Rb2SrPuO4 (P2/m)
functional: r²SCAN+U
per-atom electron population of the occupied O(2p) states: 5.0
DOS-weighted average of E − E_VBM over occupied O 2p states: -2.14 eV